Simulation summary

Crystal & Symmetry & Case & Method & Result \\
\hline
Mn2Pd3Sb & P-3m1, No. 164 & 121Sb Mössbauer parameters & r2SCAN & isomer shift against InSb (Sb) 1.80 mm/s; quadrupole coupling (Sb) -0.11 mm/s \\
Sr4SbS2 & Cmcm, No. 63 & 121Sb Mössbauer parameters & r2SCAN+rVV10 & isomer shift against InSb (Sb) 1.32 mm/s; quadrupole coupling (Sb) 6.69 mm/s; field gradient Vzz (Sb) -15.3 ×10²¹ V/m²; field gradient's asymmetry (Sb) 0.57 \\
Y4RhSb & P21/m, No. 11 & 121Sb Mössbauer parameters & r2SCAN & isomer shift against InSb (Sb) 1.32 mm/s; quadrupole coupling (Sb) 3.65 mm/s; field gradient Vzz (Sb) -8.33 ×10²¹ V/m²; field gradient's asymmetry (Sb) 0.09 \\
Cs2TlSbF6 & R3, No. 146 & 121Sb Mössbauer parameters & r2SCAN & isomer shift against InSb (Sb) -7.32 mm/s; quadrupole coupling (Sb) 11.74 mm/s; field gradient Vzz (Sb) -26.8 ×10²¹ V/m²; field gradient's asymmetry (Sb) 0.00 \\
Ba6SbS4 & Cmcm, No. 63 & 121Sb Mössbauer parameters & r2SCAN+rVV10 & isomer shift against InSb (Sb) 1.04 mm/s; quadrupole coupling (Sb) 5.80 mm/s; field gradient Vzz (Sb) -13.2 ×10²¹ V/m²; field gradient's asymmetry (Sb) 0.43 \\
SbTe3 & Pmmm & 121Sb Mössbauer spectrum & r2SCAN+rVV10 & isomer shift against InSb (Sb) -3.77 mm/s; quadrupole coupling (Sb) 5.19 mm/s; field gradient Vzz (Sb) -11.8 ×10²¹ V/m²; field gradient's asymmetry (Sb) 0.23 \\
CaSb2F12 & C2, No. 5 & 121Sb Mössbauer parameters & r2SCAN+rVV10 & isomer shift against InSb (Sb) 9.82 mm/s; quadrupole coupling (Sb) -2.35 mm/s; field gradient Vzz (Sb) 5.35 ×10²¹ V/m²; field gradient's asymmetry (Sb) 0.25 \\
Rb2LiTiSb2 & Ibam, No. 72 & 121Sb Mössbauer parameters & r2SCAN+rVV10 & isomer shift against InSb (Sb) 1.23 mm/s; quadrupole coupling (Sb) -4.19 mm/s; field gradient Vzz (Sb) 9.56 ×10²¹ V/m²; field gradient's asymmetry (Sb) 0.44 \\
La2Ir4Ge3Sb & P-4m2, No. 115 & 121Sb Mössbauer parameters & r2SCAN & isomer shift against InSb (Sb) 2.29 mm/s; quadrupole coupling (Sb) 5.42 mm/s; field gradient Vzz (Sb) -12.4 ×10²¹ V/m²; field gradient's asymmetry (Sb) 0.00 \\
Ba2MgSbO6 & Fm-3m, No. 225 & 121Sb Mössbauer parameters & r2SCAN & isomer shift against InSb (Sb) 8.44 mm/s; quadrupole coupling (Sb) 0.00 mm/s \\